Computed values

Ga6 Hf1 Ni6 (space group Immm)
functional: r2SCAN
5d orbital population per Hf atom (occupied states): 3.2
occupied Hf 5d band center relative to the Fermi level: -2.91 eV
3d orbital population per Ni atom (occupied states): 8.8
occupied Ni 3d band center relative to the Fermi level: -2.18 eV
4s orbital population per Ga atom (occupied states): 1.1
occupied Ga 4s band center relative to the Fermi level: -7.02 eV